Calculated properties

- ZnCo2Cl6 [C2/c]: r2SCAN+U+rVV10 ΔE_hull 62 meV per atom, mass density 2.98 g/cm^3
- Li2BiSbO6 [Pnn2]: DFT-r2SCAN ΔE_f -1.6 eV/atom
- HfTaSe2Te2 [C2/m], two-dimensional crystal, layer number N = 1: r2SCAN+D3(BJ)-ATM ΔE_f -0.8 eV/atom
- La3Ni2Ge2 [Immm]: DFT-r2SCAN closest Ni–Ni contact distance 2.39 Å, Ni–Ge nearest-neighbor distance 2.47 Å, La–Ni nearest-neighbor distance 2.90 Å, La–Ge nearest-neighbor distance 3.15 Å
- cesium vanadium trichloride (CsVCl3) [P6_3/mmc]: r2SCAN+U+rVV10 one-dimensional r.m.s. amplitude of vibration of cesium atoms at 0 K 0.050 Å, one-dimensional r.m.s. amplitude of vibration of vanadium atoms at 0 K 0.048 Å, one-dimensional r.m.s. amplitude of vibration of chlorine atoms at 0 K 0.059 Å
- InAl2NAsP [Pm]: MS0 power reflection coefficient at 589 nm 25.22 %, refractive index at 589 nm 2.986, extinction coefficient at 589 nm 0.287, refractive index at 193 nm 1.870, extinction coefficient at 193 nm 2.375
- FeNiPd4 [Cmmm]: DFT-r2SCAN 400–700 nm absorption cross section per volume of a sphere in water in the small-particle limit 14 μm²/μm³, 700–1350 nm absorption cross section per volume of a sphere in water in the small-particle limit 3.5 μm²/μm³
- MgCr2O6 [C2/m]: DFT-HSE06 highest Cr on-site moment magnitude within atom-centered spheres 0.82 Bohr magnetons, highest O on-site moment magnitude within atom-centered spheres 0.12 Bohr magnetons